Simulation summary

According to hybrid DFT (HSE06), CaLaCoNbO6 (Pc) has a largest absolute integrated magnetization in any Co atomic sphere of 2.63 μ_B.